First-principles data

* Te3Se (space group Im-3m): PET-OMAD-S (machine-learned potential) conventional cell volume (Z = 2) 229.4 Å³
* cubic Mg2Ge: r2SCAN cell volume 258.1 Å³, number of atoms in the cell 12
* Sc4HfCd (space group P4/mmm): PET-OMat-S (machine-learned potential) cell volume (Z = 1) 140.2 Å³
* Li4PmTb3Te8 (space group R-3m): r2SCAN+rVV10 volume of the unit cell (hexagonal axes, 48 atoms) 1383 Å³
* Ba6La2Ga4O15 (space group Cc): r2SCAN cell volume 1727 Å³, number of atoms in the cell 108, volume per atom 15.99 Å³
* ScSbSe2Te (space group R3m): PBE+D3(BJ) conventional cell volume (hexagonal axes) 392.1 Å³, number of formula units Z 3
* anti-ThCr2Si2-type La2BiO2: r2SCAN unit cell volume 236.9 Å³, number of atoms in the cell 10
* hexagonal Ti5Si3: PBEsol volume of the conventional unit cell 241.0 Å³, number of formula units Z 2
* NbVS3 (space group P-3): r2SCAN+rVV10 cell volume V 519.6 Å³, number of formula units Z 6, volume per atom 17.32 Å³
* SbSe2 (space group Cmc21): r2SCAN+rVV10 unit-cell volume 1281 Å³, number of formula units Z 16, volume per atom 26.68 Å³
* KLaGe2O6 (space group Imm2): r2SCAN volume of the unit cell 219.7 Å³, number of formula units Z 2
* CaF2 (space group P42/mnm): PBEsol unit cell volume 94.49 Å³, number of formula units Z 2, volume per atom 15.75 Å³
* SrMg5Se6 (space group C2/m): r2SCAN cell volume (Z = 2) 531.9 Å³
* KLiNb2O6 (space group Amm2): HSE06 unit cell volume (20 atoms) 252.0 Å³
* Sc3GaN4 (space group Cmmm): MS1 unit cell volume 178.4 Å³, number of formula units Z 2, volume per atom 11.15 Å³
* Li2PdAu (space group P4/mmm): r2SCAN conventional cell volume 56.48 Å³, number of formula units Z 1
* BN (space group P63mc): optB86b-vdW volume of the unit cell (8 atoms) 71.36 Å³
* Sc4TiAs5 (space group I4/m): r2SCAN conventional cell volume 395.0 Å³, number of formula units Z 2
* TlAuBr4 (space group I4/mcm): r2SCAN+rVV10 conventional cell volume (Z = 4) 784.3 Å³
* LuZnSn2 (space group P4/nmm): r2SCAN unit cell volume (8 atoms) 178.1 Å³
* Ba3ZnN2O (space group P4/mmm): PBEsol conventional cell volume (Z = 1) 151.0 Å³, volume per atom 21.57 Å³
* YZr2Si2 (space group I4/mmm): r2SCAN volume of the unit cell (10 atoms) 211.0 Å³
* InGa2Al2Sb5 (space group R3m): PET-MAD-S 1.6 (machine-learned potential) conventional cell volume (hexagonal axes) 909.9 Å³, number of formula units Z 3
* ScSi (space group Amm2): r2SCAN unit-cell volume (Z = 28) 1074 Å³
* C8H11Cl2N3O4 (space group P-1): r2SCAN+rVV10 unit-cell volume 571.2 Å³, number of atoms in the cell 56
* CuCoHfS4 (space group Imma): r2SCAN cell volume 495.0 Å³, number of formula units Z 4
* Ni2GeSi (space group P21/m): PBEsol unit cell volume 99.72 Å³, number of formula units Z 2
* Zr3Al2Si (space group Fddd): r2SCAN unit cell volume 1845 Å³, number of formula units Z 16, volume per atom 19.22 Å³
* InGa5N4 (space group P3m1): r2SCAN unit cell volume 136.1 Å³, number of formula units Z 1
* Ag4CdGe2S7 (space group Cc): r2SCAN unit cell volume (56 atoms) 1270 Å³, volume per atom 22.68 Å³
* W2SSe3 (space group Pmn21): GFN1-xTB (tight binding) unit-cell volume 220.3 Å³, number of formula units Z 2
* NbNi4 (space group I4/m): MACE-MPA-0 (machine-learned potential) unit cell volume (10 atoms) 122.1 Å³